First-principles data

crystal & space group & case & functional & result \\
\hline
SnGe₂O₆ & P3̄1m, #162 & temperature: 300 & DFT (r2SCAN) & lattice thermal conductivity κ_L in the c direction at 300 K from the phonon BTE with the r2SCAN functional 31.64 W m-1 K-1 \\
CaRu₂H₆ & Pnma, #62 & temperature: 300 & DFT (r2SCAN) & lattice thermal conductivity κ_L in the c direction at 300 K from the phonon BTE with the r2SCAN functional 5.18 W m-1 K-1 \\
PdPtS₂ & P4₂/m, #84 & temperature: 300 & DFT (r2SCAN) & lattice thermal conductivity κ_L in the c direction at 300 K from the phonon BTE with the r2SCAN functional 24.05 W m-1 K-1 \\
BeGa₂GeN₄ & I4̄2m, #121 & temperature: 300 & r²SCAN+rVV10 & lattice thermal conductivity κ_L in the c direction at 300 K from the phonon BTE with the r2SCAN functional 88.38 W m-1 K-1; gain in phonon thermal conductivity at 300 K on removing isotope scattering (r2SCAN with a dispersion correction) 15.5 % \\
LaY(BO₃)₂ & P2₁/c, #14 & temperature: 300 & DFT (r2SCAN) & lattice thermal conductivity κ_L in the c direction at 300 K from the phonon BTE with the r2SCAN functional 1.58 W m-1 K-1 \\
BeAlAsTe & P3m1, #156 & temperature: 300 & DFT (r2SCAN) & lattice thermal conductivity κ_L in the c direction at 300 K from the phonon BTE with the r2SCAN functional 37.68 W m-1 K-1 \\